First-principles data

| compound | symmetry | theory | result |
|---|---|---|---|
| TlLaTeS | R-3m, #166 | r2SCAN+rVV10 | field gradient Vzz (Te) -3.11 ×10²¹ V/m²; field gradient's asymmetry (Te) 0.00; field gradient Vzz (S) -0.39 ×10²¹ V/m²; field gradient's asymmetry (S) 0.00; quadrupole coupling size (S) 0.649 MHz; highest NQR line (S) 0.325 MHz |
| Zr$_2$(AsO$_4$)$_2$(SO$_4$) | Cc, #9 | r2SCAN | field gradient Vzz (S) -0.96 ×10²¹ V/m²; field gradient's asymmetry (S) 0.97; quadrupole coupling size (S) 1.62 MHz; highest NQR line (S) 0.927 MHz |
| FeRh2Zn | P4/mmm | r2SCAN | field gradient Vzz (Fe) -1.68 ×10²¹ V/m²; field gradient's asymmetry (Fe) 0.00; field gradient Vzz (Rh) -2.30 ×10²¹ V/m²; field gradient's asymmetry (Rh) 0.50; field gradient Vzz (Zn) 0.35 ×10²¹ V/m²; field gradient's asymmetry (Zn) 0.00 |
| Ag2GeTeO6 | P-31c | r2SCAN | field gradient Vzz (Ag) -2.10 ×10²¹ V/m²; field gradient's asymmetry (Ag) 0.00; field gradient Vzz (Ge) 1.18 ×10²¹ V/m²; field gradient's asymmetry (Ge) 0.00; quadrupole coupling size (Ge) 5.57 MHz; highest NQR line (Ge) 0.929 MHz |
| MgHg3S4 | P-43m | r2SCAN+rVV10 | field gradient Vzz (Mg) 0.00 ×10²¹ V/m²; field gradient Vzz (S) -5.18 ×10²¹ V/m²; field gradient's asymmetry (S) 0.00; quadrupole coupling size (S) 8.69 MHz; highest NQR line (S) 4.34 MHz |
| intermetallic Ca$_2$RhCu$_3$ | R-3m, #166 | r2SCAN | field gradient Vzz (Cu) -6.32 ×10²¹ V/m²; field gradient's asymmetry (Cu) 0.32; quadrupole coupling size (Cu) 33.6 MHz; highest NQR line (Cu) 17.1 MHz |
| strontium silver manganese sulfide SrAg$_2$MnS$_4$ | I-42m, #121 | r2SCAN | field gradient Vzz (Ag) 9.69 ×10²¹ V/m²; field gradient's asymmetry (Ag) 0.00; field gradient Vzz (Sr) -1.69 ×10²¹ V/m²; field gradient's asymmetry (Sr) 0.00; quadrupole coupling size (Sr) 12.4 MHz; highest NQR line (Sr) 2.07 MHz |
| Cs2SeBr2Cl4 | I4/mmm | r2SCAN+rVV10 | field gradient Vzz (Br) 47.9 ×10²¹ V/m²; field gradient's asymmetry (Br) 0.00; quadrupole coupling size (Br) 357 MHz; highest NQR line (Br) 179 MHz; field gradient Vzz (Cl) 21.4 ×10²¹ V/m²; field gradient's asymmetry (Cl) 0.04 |
| Fr3LaNb2O8 | P-3m1 | r2SCAN | field gradient Vzz (La) -0.132 ×10²¹ V/m²; field gradient's asymmetry (La) 0.00; quadrupole coupling size (La) 0.655 MHz; highest NQR line (La) 0.140 MHz; field gradient Vzz (Nb) 0.30 ×10²¹ V/m²; field gradient's asymmetry (Nb) 0.00 |
| intermetallic Pd$_2$PtGa | Fmmm, #69 | r2SCAN | field gradient Vzz (Ga) -5.26 ×10²¹ V/m²; field gradient's asymmetry (Ga) 0.01; quadrupole coupling size (Ga) 21.8 MHz; highest NQR line (Ga) 10.9 MHz |
| Bi$_2$Cu$_2$ZrO$_4$S$_2$ | I4/mmm, #139 | r2SCAN | field gradient Vzz (O) -2.29 ×10²¹ V/m²; field gradient's asymmetry (O) 0.45; quadrupole coupling size (O) 1.42 MHz; highest NQR line (O) 0.410 MHz; field gradient Vzz (S) 1.90 ×10²¹ V/m²; field gradient's asymmetry (S) 0.00 |
| C11H14AuCl4NOS | P-1 | r2SCAN+rVV10 | field gradient Vzz (N) 2.84 ×10²¹ V/m²; field gradient's asymmetry (N) 0.47; quadrupole coupling size (N) 1.40 MHz; highest NQR line (N) 1.22 MHz; field gradient Vzz (O) -18.5 ×10²¹ V/m²; field gradient's asymmetry (O) 0.88 |
| Mg$_2$SiTe$_4$ | Pnma, #62 | r2SCAN+rVV10 | field gradient Vzz (Si) -0.36 ×10²¹ V/m²; field gradient's asymmetry (Si) 0.30 |
| Sc3NiAl5 | P-62m | r2SCAN | field gradient Vzz (Sc) -1.78 ×10²¹ V/m²; field gradient's asymmetry (Sc) 0.33; quadrupole coupling size (Sc) 9.45 MHz; highest NQR line (Sc) 2.00 MHz; field gradient Vzz (Ni) 0.21 ×10²¹ V/m²; field gradient's asymmetry (Ni) 0.00 |
| intermetallic Ba$_2$Ag$_2$Ga$_3$ | C2/m, #12 | r2SCAN | field gradient Vzz (Ba) 7.91 ×10²¹ V/m²; field gradient's asymmetry (Ba) 0.70; quadrupole coupling size (Ba) 45.1 MHz; highest NQR line (Ba) 24.3 MHz; field gradient Vzz (Ag) 12.3 ×10²¹ V/m²; field gradient's asymmetry (Ag) 0.42 |
| strontium indium hafnium oxide Sr$_2$InHfO$_6$ | P2$_1$/c, #14 | r2SCAN | field gradient Vzz (Sr) -4.16 ×10²¹ V/m²; field gradient's asymmetry (Sr) 0.48; quadrupole coupling size (Sr) 30.7 MHz; highest NQR line (Sr) 5.02 MHz; field gradient Vzz (In) 1.22 ×10²¹ V/m²; field gradient's asymmetry (In) 0.60 |